DFT results

crystal; symmetry; functional; unit cell volume [Å³]; number of formula units Z
TaPb6SnSe2; P-3m1; DFT (r2SCAN); 563.0; 2